Computed values

Within DFT (r2SCAN), Ag2Cu2TeO6 (C2/m) is found to have an elastic constant C44 of 6.4 GPa, an elastic constant C55 of 13.6 GPa, an elastic constant C66 of 42.9 GPa, an elastic constant C15 of -3.0 GPa, an elastic constant C25 of 5.6 GPa and an elastic constant C35 of 39.3 GPa. AgCoO4Pd (No. 74) was studied in r2SCAN+U, where its elastic constant C11 equals 220 GPa, its elastic constant C12 equals 127 GPa, its elastic constant C13 equals 133 GPa, its elastic constant C22 equals 301 GPa, its elastic constant C23 equals 174 GPa and its elastic constant C33 equals 227 GPa. MnSSe (No. 160) was studied in r2SCAN+rVV10, where its elastic constant C11 equals 121 GPa, its elastic constant C12 equals 24.9 GPa, its elastic constant C13 equals 12.6 GPa, its elastic constant C33 equals 36.9 GPa, its elastic constant C44 equals 7.1 GPa and its elastic constant C14 equals -0.9 GPa. Within DFT (r2SCAN), Sr2YRuO6 (P21/c) is found to have an elastic constant C46 of 4.7 GPa. Within DFT (r2SCAN), C5NbTi5 (No. 12) is found to have an elastic constant C11 of 468 GPa, an elastic constant C12 of 107 GPa, an elastic constant C13 of 123 GPa, an elastic constant C22 of 504 GPa, an elastic constant C23 of 106 GPa and an elastic constant C33 of 472 GPa. Within r2SCAN+rVV10, BaMnSe3 (No. 15) is found to have an elastic constant C46 of 2.2 GPa. TiSn (Pnma) was studied in DFT (r2SCAN), where its elastic constant C11 equals 126 GPa, its elastic constant C12 equals 96.1 GPa, its elastic constant C13 equals 75.6 GPa, its elastic constant C22 equals 168 GPa, its elastic constant C23 equals 69.3 GPa and its elastic constant C33 equals 151 GPa. GaMg2N4Sb (No. 31) was studied in DFT (r2SCAN), where its elastic constant C44 equals 75.1 GPa, its elastic constant C55 equals 64.6 GPa and its elastic constant C66 equals 60.7 GPa. CaAg2In (Fm-3m) was studied in DFT (r2SCAN), where its elastic constant C11 equals 77.1 GPa, its elastic constant C12 equals 54.0 GPa and its elastic constant C44 equals 27.6 GPa. Within r2SCAN+rVV10, C28H28N4O2S2 (No. 2) is found to have an elastic constant C45 of -3.6 GPa, an elastic constant C46 of 0.1 GPa and an elastic constant C56 of -0.1 GPa. Ca2IrSn2 (No. 12) was studied in DFT (r2SCAN), where its elastic constant C46 equals 4.2 GPa. Within DFT (r2SCAN), CuInO8W2 (No. 15) is found to have an elastic constant C44 of 65.7 GPa, an elastic constant C55 of 60.7 GPa, an elastic constant C66 of 35.4 GPa, an elastic constant C15 of 9.2 GPa, an elastic constant C25 of 2.7 GPa and an elastic constant C35 of 12.4 GPa.